We ran DFT-PBEsol on TiTa3Nb2N6 (#155) and found that its volume of the unit cell (hexagonal axes, 36 atoms) is 369.2 Å³. We ran r2SCAN+rVV10 on Na2SnBi (#123) and found that its volume of the unit cell (4 atoms) is 106.3 Å³. When cubic K2ReCl6 is calculated with DFT (r2SCAN) (remark: not the ground state), the volume of the unit cell (Z = 4) is 955.0 Å³. When KAuBr2 (P63/mmc) is calculated with AM05, the volume of the unit cell is 374.8 Å³, the number of formula units Z is 2 and the volume per atom is 46.85 Å³. When Sc2MnGaC (#12) is calculated with PET-OMat-S (machine-learned potential), the volume of the unit cell is 152.6 Å³ and the number of formula units Z is 2. When KYNb2O6 (I-42m) is calculated with DFT (r2SCAN), the volume of the unit cell is 251.0 Å³ and the number of formula units Z is 2. We ran DFT-PBEsol on AuCu3-type LaBi3 and found that its volume of the unit cell (4 atoms) is 120.3 Å³. We ran DFT-PBEsol on Ca4InO5 (#87) and found that its volume of the unit cell is 276.2 Å³, its number of atoms in the cell is 20 and its volume per atom is 13.81 Å³. When SnGeSe3S (#1) is calculated with DFT-PBEsol, the volume of the unit cell is 166.7 Å³, the number of formula units Z is 1 and the volume per atom is 27.78 Å³. We ran DFT (r2SCAN) on InAl7 (#123) and found that its volume of the unit cell is 137.2 Å³ and its number of formula units Z is 1. When NaMnCr3S6 (#5) is calculated with DFT (r2SCAN), the volume of the unit cell is 394.7 Å³ and the number of formula units Z is 2. When MnCoAgSn (F-43m) is calculated with SCAN (remark: doubtful), the volume of the unit cell is 257.9 Å³, the number of atoms in the cell is 16 and the volume per atom is 16.12 Å³. When Cr2W (Fmmm) is calculated with hybrid DFT (HSE06), the volume of the unit cell (Z = 4) is 153.7 Å³ and the volume per atom is 12.81 Å³. When Cu3SbTe4 (#42) is calculated with PET-OMat-S (machine-learned potential), the volume of the unit cell is 914.1 Å³ and the number of atoms in the cell is 32. We ran SevenNet-0 (machine-learned potential) on HfNbO4 (#141) and found that its volume of the unit cell is 259.4 Å³ and its number of atoms in the cell is 24. We ran optB88-vdW on Y2AlSi2 (#71) and found that its volume of the unit cell (10 atoms) is 204.3 Å³. When Hf3C2N (#12) is calculated with DFT-PBEsol, the volume of the unit cell (24 atoms) is 286.4 Å³. We ran RPBE on Ti2MoAl5 (#123) and found that its volume of the unit cell (Z = 1) is 128.3 Å³. We ran BEEF-vdW on Co2SiO4 (Pnma) and found that its volume of the unit cell (Z = 4) is 305.8 Å³. When Ta3CrAl2C2 (#156) is calculated with DFT (LDA), the volume of the unit cell (8 atoms) is 105.3 Å³ and the volume per atom is 13.16 Å³. When Pb3Zr2SnO9 (#156) is calculated with hybrid DFT (HSE06), the volume of the unit cell is 215.2 Å³, the number of formula units Z is 1 and the volume per atom is 14.34 Å³. We ran DFT-PBEsol on ZrPd2Si3 (#139) and found that its volume of the unit cell is 381.9 Å³ and its number of formula units Z is 4. When Ca3Rh2In3 (#189) is calculated with DFT (r2SCAN), the volume of the unit cell (Z = 1) is 194.7 Å³. We ran DFT (r2SCAN) on OsGe (P213) and found that its volume of the unit cell (Z = 4) is 118.2 Å³ and its volume per atom is 14.77 Å³.